When CuZr2GeSi3 (Cmcm) is calculated with r²SCAN, the NN Cu–Si separation is 2.38 Å, the NN Si–Si separation is 2.41 Å, the NN Ge–Si separation is 2.62 Å and the NN Zr–Si separation is 2.74 Å. When C11H18F3NO3 (P21/m) is calculated with r²SCAN+rVV10, the NN H–N separation is 1.04 Å, the NN C–H separation is 1.09 Å, the NN C–O separation is 1.22 Å, the NN C–F separation is 1.34 Å and the NN C–N separation is 1.52 Å.